We ran PBEsol+DMFT on Ni₃V (space group P6₃/mmc, hexagonal) (at the lattice parameters of VCu₃) and found that its Sommerfeld parameter γ is 20.168 mJ/(mol K²). When a (101̄0) thin film of CuTi₆Te₂ (~12 Å thick, indexed on the ordered crystal's axes) is calculated with PBEsol+DMFT, the Sommerfeld parameter γ is 62.334 mJ/(mol K²). We ran PBEsol+DMFT on GaZnNb₄C₂ (space group P6̄m2, hexagonal) and found that its Sommerfeld parameter γ is 7.568 mJ/(mol K²). When RuIrCaGe₂ (space group I4̄m2, tetragonal) is calculated with PBEsol+DMFT, the Sommerfeld parameter γ is 6.510 mJ/(mol K²). We ran PBEsol+DMFT on CuIrBa₂O₆ (space group I4/m, tetragonal) ((100) biaxial strain, ε = +2%) and found that its Sommerfeld parameter γ is 37.16 mJ/(mol K²). When FeNbP (space group Pnma, orthorhombic) is calculated with PBEsol+DMFT, the Sommerfeld parameter γ is 2.352 mJ/(mol K²). When HgNi (space group Pm-3m) (-1.5% biaxial strain in the (001) plane) is calculated with PBEsol+DMFT, the Sommerfeld parameter γ is 4.148 mJ/(mol K²). When Zn₆TiSc₂ (space group P6/mmm, hexagonal) is calculated with PBEsol+DMFT, the Sommerfeld parameter γ is 25.596 mJ/(mol K²). We ran PBEsol+DMFT on Sc3CoAu2 (space group P4/mmm) (on the lattice of Sc3CoPd2) and found that its Sommerfeld parameter γ is 10.794 mJ/(mol K²). When a 2D form of PdBr₃ (space group C2/m, monoclinic) (2-layer slab) is calculated with PBEsol+DMFT, the Sommerfeld parameter γ is 3.700 mJ/(mol K²). When CoAgTe₂ (space group R3̄m, rhombohedral) is calculated with PBEsol+DMFT, the Sommerfeld parameter γ is 5.016 mJ/(mol K²). We ran PBEsol+DMFT on Ni₂Co₂Ir (space group P4/n, tetragonal) and found that its Sommerfeld parameter γ is 39.945 mJ/(mol K²). We ran PBEsol+DMFT on ordered Ta₁.₅Nb₀.₅WRu (space group Pmm2, orthorhombic) and found that its Sommerfeld parameter γ is 3.684 mJ/(mol K²). When Pt₂Nb₃ (space group P6₃/mmc, hexagonal) is calculated with PBEsol+DMFT, the Sommerfeld parameter γ is 15.040 mJ/(mol K²). When Li₂Ti (space group P6/mmm, hexagonal) is calculated with PBEsol+DMFT, the Sommerfeld parameter γ is 9.642 mJ/(mol K²). When NiTaB (space group Cmcm, orthorhombic) (pressure: 8 GPa) is calculated with PBEsol+DMFT, the Sommerfeld parameter γ is 2.913 mJ/(mol K²). When a (111) thin film of Ru₃V (film thickness ~9 Å) is calculated with PBEsol+DMFT, the Sommerfeld parameter γ is 11.408 mJ/(mol K²). We ran PBEsol+DMFT on SnRuMnTi (space group F4̄3m, cubic) and found that its Sommerfeld parameter γ is 22.552 mJ/(mol K²). When Y₂Fe₂CSn₂ (space group C2/m, monoclinic) is calculated with PBEsol+DMFT, the Sommerfeld parameter γ is 15.043 mJ/(mol K²). We ran PBEsol+DMFT on Co₂TiAs₂ (space group P3̄m1, trigonal) and found that its Sommerfeld parameter γ is 14.265 mJ/(mol K²). When the (110) surface of ScZrRuIn (space group P4mm) (4.5 Å film) is calculated with PBEsol+DMFT, the Sommerfeld parameter γ is 6.600 mJ/(mol K²). We ran PBEsol+DMFT on Ti2HfMoC4 (space group C2/m) and found that its Sommerfeld parameter γ is 6.760 mJ/(mol K²). We ran PBEsol+DMFT on YCo2Si2 (space group I4/mmm) and found that its Sommerfeld parameter γ is 7.980 mJ/(mol K²). When Cu₃FeZr₄ (space group P4/mmm, tetragonal) is calculated with PBEsol+DMFT, the Sommerfeld parameter γ is 36.056 mJ/(mol K²). We ran PBEsol+DMFT on Ir2Co3Ni3 (space group Pmm2) (1 + 1 superlattice) and found that its Sommerfeld parameter γ is 104.00 mJ/(mol K²). We ran PBEsol+DMFT on Ir₈Cr (space group I4/mmm, tetragonal) and found that its Sommerfeld parameter γ is 20.115 mJ/(mol K²). We ran PBEsol+DMFT on hexagonal Co2Ge (space group P63/mmc) and found that its Sommerfeld parameter γ is 13.590 mJ/(mol K²). We ran PBEsol+DMFT on RuMgO₄Cl (space group C2/m, monoclinic) and found that its Sommerfeld parameter γ is 25.060 mJ/(mol K²). When V₃TaHf₂C₄ (space group P3̄m1, trigonal) (at the lattice parameters of Ti₂TaV₃C₄) is calculated with PBEsol+DMFT, the Sommerfeld parameter γ is 22.43 mJ/(mol K²). Experimentally, Ru (A3, P63/mmc) has a Sommerfeld coefficient of 2.8 mJ/(mol K²). When ruthenium metal (Ru) (space group Cmcm, orthorhombic) is calculated with PBEsol+DMFT, the Sommerfeld parameter γ is 2.173 mJ/(mol K²). We ran PBEsol+DMFT on PdCo₄Pt (space group P2/m, monoclinic) and found that its Sommerfeld parameter γ is 116.40 mJ/(mol K²). When Fe₆SiN₂ (space group P3̄1m, trigonal) (pressure: 15 GPa) is calculated with PBEsol+DMFT, the Sommerfeld parameter γ is 62.865 mJ/(mol K²).